Calculated properties

We ran r2SCAN+U on triclinic Fe3TaO6 (P1) and found that its net magnetic moment is 5.0 μB per formula unit.
When Rb3Ca2PuO6 (C2/m) is calculated with DFT (r2SCAN), the net magnetic moment is 0.00 μB per formula unit.
We ran DFT (r2SCAN) on KPd3 (Pm-3m) and found that its net magnetic moment is 0.81 μB per formula unit.
When K2Cu3Se3 (Cmcm) is calculated with r2SCAN+rVV10, the net magnetic moment is 0.00 μB per formula unit.
We ran DFT (r2SCAN) on BaSn(PO4)2 (C2/m) and found that its net magnetic moment is 0.00 μB per formula unit.
When Cu2Mg(PO4)2 (C2) is calculated with r2SCAN+U, the net magnetic moment is 0.00 μB per formula unit.
When cubic antiperovskite K3OI is calculated with DFT-PBE, the net magnetic moment is 0.00 μB per formula unit.
When monoclinic Na3VCl6 (P21/c) is calculated with DFT (r2SCAN), the net magnetic moment is 0.00 μB per formula unit.
We ran r2SCAN+rVV10 on trigonal MnSnN2 (P3m1) (remark: another spin order may be lower) and found that its net magnetic moment is 2.90 μB per formula unit.
When W2C (Pbcn) is calculated with DFT (r2SCAN), the net magnetic moment is 0.00 μB per formula unit.
We ran DFT-PBEsol on YFeCd5 (P4/mmm) (remark: not the ground state) and found that its net magnetic moment is 0.00 μB per formula unit.
We ran hybrid DFT (HSE06) on tetragonal MgZnSnO4 (P4122) and found that its net magnetic moment is 0.00 μB per formula unit.